Calculated properties

Task: estimate the TASK result for orthorhombic RbTlLi$_{2}$Cd$_{2}$Te$_{4}$ (space group C222, orthorhombic) (remark: doubtful).
Answer: harmonic mean of the directional hole effective masses 0.564 m0

Task: estimate the r2SCAN+rVV10 result for rhombohedral Sn$_{4}$Sb$_{3}$ (space group R$\bar{3}$m, rhombohedral).
Answer: shear modulus μ 29.8 GPa, modulus of elasticity 74.2 GPa, Poisson ratio 0.24, calculated density 6.87 g/cm^3, bulk modulus −V(∂P/∂V) 48.3 GPa and universal anisotropy factor A$_{U}$ 0.72